Calculated properties

When Th$_2$CmO$_6$ in P-3m1 is calculated with r2SCAN meta-GGA, the fraction of incident sunlight absorbed by an opaque specimen is 84 %, the fraction of daylight transmitted by a 10-nm-thick film is 84 %, the spectral extent of optical hyperbolicity is 0.27 eV and the mean imaginary part of the interband dielectric function from 800 to 2500 nm is 0.79.
We ran r2SCAN meta-GGA on TaP2 in C2/m and found that its fraction of incident sunlight absorbed by an opaque specimen is 55 %, its fraction of daylight transmitted by a 10-nm-thick film is 24 %, its spectral extent of optical hyperbolicity is 0.00 eV and its mean imaginary part of the interband dielectric function from 800 to 2500 nm is 13.
We ran r2SCAN meta-GGA on KTiS$_2$ in R3m and found that its fraction of incident sunlight absorbed by an opaque specimen is 73 %, its fraction of daylight transmitted by a 10-nm-thick film is 84 %, its spectral extent of optical hyperbolicity is 0.58 eV and its mean imaginary part of the interband dielectric function from 800 to 2500 nm is 4.9.